Simulation summary

MoTaSSe₃ (P3m1, #156) by PBEsol+DMFT → γ 9.066 mJ/(mol K²)
Mn2Al3 (I4/mmm) by PBEsol+DMFT → γ 46.730 mJ/(mol K²)
Co4PtNi (Pmm2) by PBEsol+DMFT → γ 92.22 mJ/(mol K²)
Rh3PO7 (R3m), on the lattice of Co3PO7 by PBEsol+DMFT → γ 15.59 mJ/(mol K²)
CoTa₂ (I4/mcm, #140) by PBEsol+DMFT → γ 6.024 mJ/(mol K²)
HfMn2P2, (100) film, about 8 Å thick (on the ordered crystal's own axes) by PBEsol+DMFT → γ 43.185 mJ/(mol K²)
PtCo₄W (F-43m, #216) by PBEsol+DMFT → γ 45.678 mJ/(mol K²)
Ni₂CoFe₅ (I4/mmm, #139), biaxial ε∥ = +1%, (001) plane by PBEsol+DMFT → γ 170.96 mJ/(mol K²)